Computed values

r2SCAN gives Mg4Ag [I4/m] a ΔEf of -0.08 eV/atom.